spinel Mg$_2$GeO$_4$, T/K = 300 / r2SCAN / lattice heat conductivity 34 W/m-K / lattice thermal conductivity without isotope scattering 36 W/m-K / lattice thermal conductivity including grain-boundary scattering (100 nm grains) 17 W/m-K / phonon thermal diffusivity D$_{ph}$ 12 mm²/s / ρc_v 2.92 MJ/(m³ K) / heat-capacity-weighted anharmonic linewidth (% of frequency) 0.76
trechmannite (AgAsS$_2$), T/K = 300 / r2SCAN / lattice heat conductivity 0.64 W/m-K / lattice thermal conductivity without isotope scattering 0.64 W/m-K / lattice thermal conductivity including grain-boundary scattering (100 nm grains) 0.49 W/m-K / phonon thermal diffusivity D$_{ph}$ 0.37 mm²/s / ρc_v 1.74 MJ/(m³ K) / heat-capacity-weighted anharmonic linewidth (% of frequency) 5.8
BaCoO2 (space group P3121), at 300 K / r2SCAN+U / lattice heat conductivity 2.6 W/m-K / lattice thermal conductivity without isotope scattering 2.6 W/m-K / lattice thermal conductivity including grain-boundary scattering (100 nm grains) 1.8 W/m-K / phonon thermal diffusivity D$_{ph}$ 1.2 mm²/s / ρc_v 2.14 MJ/(m³ K) / heat-capacity-weighted anharmonic linewidth (% of frequency) 3.2
Ba$_2$(CO$_3$)F$_2$ (space group Pbcn), T/K = 300 / r2SCAN / κ$_L$,b 1.5 W/m-K / κ$_L$ along c 1.3 W/m-K